When 63.9Nb2O5-24.6SiO2-11.5TiO2 glass (mol%) is calculated with r2SCAN+rVV10 (remark: a learned potential made the glass; the cells have voids), the electronic dielectric constant is 3.99 and the static dielectric constant (electronic + ionic) is 20.0.
We ran r2SCAN+rVV10 on 46.5In2O3-42.5ZnO-11Ga2O3 glass (mol%) (remark: a learned potential made the glass) and found that its electronic dielectric constant is 4.39 and its static dielectric constant (electronic + ionic) is 16.2.
When amorphous Si88B12 oxide is calculated with r2SCAN+rVV10 (remark: a learned potential made the glass; the cells have voids), the electronic dielectric constant is 2.09 and the static dielectric constant (electronic + ionic) is 3.59.
We ran r2SCAN+rVV10 on amorphous Si56Al44 oxide (remark: a learned potential made the glass) and found that its electronic dielectric constant is 2.40 and its static dielectric constant (electronic + ionic) is 5.37.
When 19In2O3-33.3SnO2-23.8ZnO-23.8ZrO2 glass (mol%) is calculated with r2SCAN+rVV10 (remark: a learned potential made the glass), the electronic dielectric constant is 4.37 and the static dielectric constant (electronic + ionic) is 17.2.
When Zr0.69Hf0.24Al0.07O0.786N0.786 glass is calculated with r2SCAN+rVV10 (remark: a learned potential made the glass), the electronic dielectric constant is 6.30 and the static dielectric constant (electronic + ionic) is 26.4.
We ran r2SCAN+rVV10 on As43Se57 glass (remark: a learned potential made the glass) and found that its electronic dielectric constant is 8.55 and its static dielectric constant (electronic + ionic) is 12.6.
When 37Nb2O5-63HfO2 glass (mol%) is calculated with r2SCAN+rVV10 (remark: a learned potential made the glass), the electronic dielectric constant is 4.33 and the static dielectric constant (electronic + ionic) is 18.1.
When amorphous Si94Sr6 oxynitride with 67% N is calculated with r2SCAN+rVV10 (remark: a learned potential made the glass), the electronic dielectric constant is 3.45 and the static dielectric constant (electronic + ionic) is 7.81.
We ran r2SCAN+rVV10 on 75ZnO-25In2O3 glass (mol%) (remark: a learned potential made the glass) and found that its electronic dielectric constant is 4.50 and its static dielectric constant (electronic + ionic) is 14.6.
We ran r2SCAN+rVV10 on amorphous In43Ga40Zn17 oxide (remark: a learned potential made the glass) and found that its electronic dielectric constant is 4.13 and its static dielectric constant (electronic + ionic) is 14.7.
When amorphous Sn51Zn22W20Ga7 oxide is calculated with r2SCAN+rVV10 (remark: a learned potential made the glass), the electronic dielectric constant is 4.08 and the static dielectric constant (electronic + ionic) is 15.2.
We ran r2SCAN+rVV10 on 57ZrO2-26SiO2-17HfO2 glass (mol%) (remark: a learned potential made the glass) and found that its electronic dielectric constant is 4.06 and its static dielectric constant (electronic + ionic) is 17.7.
When Ge9As5Sb5Se81 glass is calculated with r2SCAN+rVV10 (remark: a learned potential made the glass), the electronic dielectric constant is 7.61 and the static dielectric constant (electronic + ionic) is 10.8.
We ran r2SCAN+rVV10 on amorphous Zn49Ga25Zr20In6 oxide (remark: a learned potential made the glass) and found that its electronic dielectric constant is 4.01 and its static dielectric constant (electronic + ionic) is 15.2.
When Si0.84Ba0.06Al0.05B0.05O0.925N0.643 glass is calculated with r2SCAN+rVV10 (remark: a learned potential made the glass), the electronic dielectric constant is 2.94 and the static dielectric constant (electronic + ionic) is 6.70.